At the r2SCAN+rVV10 level, SiTeSe (space group Cc) shows a magnetic moment per formula unit of 0.00 μB.

According to DFT (r2SCAN), rhombohedral N4 Si2 W1 (space group R3m, No. 160) has a magnetic moment per formula unit of 0.00 μB.